First-principles data

Crystal & Space group & System & Theory & Result \\
\hline
rocksalt ScSb & Fm-3m & at 6 GPa & GGA-PBEsol & density of states within about 0.2 eV of the Fermi energy 0.182 states/eV per atom; average Fermi velocity 7.338 10⁵ m/s; Drude plasma energy ħω_p averaged over directions 3.340 eV; directionally averaged resistivity–mean free path product 32.70 10⁻¹⁶ Ω m² \\
inverse perovskite La3InN & - & - & GGA-PBEsol & B0 72 GPa \\